Computed values

Crystal  Symmetry  Functional  Result
Sr2InTaO6  C2/m  r2SCAN  energy above the convex hull 0.0 meV per atom; cohesion energy 6.07 eV/atom; ρ 7.00 g/cm3; ΔH_f (incl. SOC) -2.971 eV/atom
C4H4N2OS  P2_1/c, no. 14  r²SCAN+rVV10  energy above the convex hull 133 meV per atom; cohesion energy 4.89 eV/atom; ρ 1.68 g/cm3
YBaKBr6  P-31c, no. 163  r²SCAN+rVV10  energy above the convex hull 62 meV per atom; cohesion energy 4.02 eV/atom; ρ 3.59 g/cm3
Tl2GeCl4F2  C2/m, no. 12  r²SCAN+rVV10  energy above the convex hull 35 meV per atom; cohesion energy 3.34 eV/atom; ρ 5.49 g/cm3; ΔH_f (incl. SOC) -1.546 eV/atom
Ag2TiTe3O12  C2/m  r2SCAN  energy above the convex hull 0.0 meV per atom; cohesion energy 4.09 eV/atom; ρ 5.35 g/cm3; ΔH_f (incl. SOC) -1.227 eV/atom
CsHgI  P-3m1  r²SCAN+rVV10  energy above the convex hull 164 meV per atom; cohesion energy 2.03 eV/atom; ρ 5.35 g/cm3; ΔH_f (incl. SOC) -1.004 eV/atom
AgFr2Br5  I4mm, no. 107  r²SCAN+rVV10  energy above the convex hull 65 meV per atom; ρ 5.19 g/cm3; ΔH_f (incl. SOC) -1.125 eV/atom
Tl2HfBr5Cl  I4mm  r²SCAN+rVV10  energy above the convex hull 10 meV per atom; cohesion energy 3.67 eV/atom; ρ 6.16 g/cm3; ΔH_f (incl. SOC) -1.386 eV/atom
MoNaCsBr6  P312, no. 149  r²SCAN+U+rVV10  energy above the convex hull 108 meV per atom; ρ 3.51 g/cm3
Na3Ni(CO3)(PO4)  P21/m  r²SCAN+U  energy above the convex hull 0.0 meV per atom; ρ 3.18 g/cm3
WYBa2O6  C2/m, no. 12  r²SCAN+U  energy above the convex hull 0.0 meV per atom; ρ 7.15 g/cm3
ZnTeO4  Pbcn, no. 60  r2SCAN  energy above the convex hull 0.0 meV per atom; cohesion energy 3.77 eV/atom; ρ 6.34 g/cm3; ΔH_f (incl. SOC) -1.243 eV/atom